{"formula": "ordered MoTe₀.₅Se₁.₅", "sg": "C2/m, no. 12", "xc": "BEEF-vdW", "directional harmonic mean hole mass ⟨1/m_h*⟩⁻¹ [m_e]": 1.540}
{"formula": "C₄H₂₀Cl₆Ir₂O₆", "sg": "P1̄, no. 2", "case": "at a pressure of 2 GPa", "xc": "rVV10", "remark": "doubtful", "directional harmonic mean hole mass ⟨1/m_h*⟩⁻¹ [m_e]": 5.470}
{"formula": "calcium pyrovanadate", "sg": "C2/m, no. 12", "xc": "DFT (PBEsol)", "remark": "doubtful", "directional harmonic mean hole mass ⟨1/m_h*⟩⁻¹ [m_e]": 3.831}
{"formula": "CsRbK2BeAs2", "sg": "R3m", "xc": "LDA+SOC", "directional harmonic mean hole mass ⟨1/m_h*⟩⁻¹ [m_e]": 1.299, "highest Gamma-point phonon wavenumber of the calculated cell [cm⁻¹]": 798.1, "ΔH_mix relative to Cs₂K₂BeAs₂ (R3̄m) and Rb₂K₂BeAs₂ (R3̄m) [meV/atom]": 4.119}
{"formula": "CuC₄N₂H₄Cl₂", "sg": "C2/m, no. 12", "xc": "r2SCAN+D3(BJ)", "remark": "doubtful", "directional harmonic mean hole mass ⟨1/m_h*⟩⁻¹ [m_e]": 1.867}
{"formula": "Ca2OCl2", "sg": "P-3m1", "xc": "PBEsol+D3", "directional harmonic mean hole mass ⟨1/m_h*⟩⁻¹ [m_e]": 1.188}
{"formula": "tantalum tin oxide Ta₂SnO₆", "sg": "C2/c, no. 15", "xc": "DFT (PBEsol)", "directional harmonic mean hole mass ⟨1/m_h*⟩⁻¹ [m_e]": 1.071}
{"formula": "ordered Mo₀.₅W₀.₅Se₃", "sg": "P4/n, no. 85", "xc": "r2SCAN meta-GGA", "directional harmonic mean hole mass ⟨1/m_h*⟩⁻¹ [m_e]": 2.289}
{"formula": "ordered SnTe₀.₁₂₅Se₀.₈₇₅", "sg": "Cm, no. 8", "xc": "rev-vdW-DF2", "directional harmonic mean hole mass ⟨1/m_h*⟩⁻¹ [m_e]": 0.347}
{"formula": "C10H8N6", "sg": "P21", "case": "at 0.5 GPa", "xc": "HSE06+D3", "remark": "doubtful", "directional harmonic mean hole mass ⟨1/m_h*⟩⁻¹ [m_e]": 8.528}
{"formula": "KAlSiO4", "sg": "I-4", "case": "-1.5% biaxial strain in the (001) plane", "xc": "DFT-LDA", "directional harmonic mean hole mass ⟨1/m_h*⟩⁻¹ [m_e]": 2.745, "strain energy E_s [meV/atom]": 2.438, "mean in-plane stress σ_∥ (positive = tensile) [GPa]": -1.589}
{"formula": "potassium sodium cadmium sulfide KNaCdS₂", "sg": "P2/c, no. 13", "xc": "DFT-LDA", "remark": "doubtful", "directional harmonic mean hole mass ⟨1/m_h*⟩⁻¹ [m_e]": 2.310}